Computed values

BeLiKS₂ [I4̄m2]
functional: r²SCAN shifted to the HSE06 gap
n_o(589 nm): 2.08
refractive index n_c at 589 nm: 2.03

Mn(SeO4)2 [C2/m]
functional: r²SCAN+rVV10 shifted to the HSE06 gap
refractive index at 589 nm for light polarized along b: 1.84
index of refraction at 589 nm almost perpendicular to the ab-plane: 2.22
real part of the refractive index at 589 nm with the electric field 8° off the a axis: 2.25